First-principles data

According to HSE, CrMoP2 (P-3m1, trigonal) (remark: doubtful: it includes the strain energy of another functional's geometry) has a relative energy taking the P-6m2 atomic ordering with 12% unlike-species pairs as zero of -3.238 meV/atom.